Calculated properties

Ca2K3O6U (C2/m) by r2SCAN+U shifted to the HSE06 gap => long-wavelength refractive index 1.80, high-frequency relative permittivity 3.24, refractive index at 589 nm 1.83, birefringence in the long-wavelength limit 0.052, refractive-index anisotropy at 589 nm 0.056, Abbe number 39